{"compound": "hexagonal Cu3Mn2Sb4", "space_group": "P6_3/mmc", "method": "r²SCAN", "atomic volume [A^3/atom]": 18.7}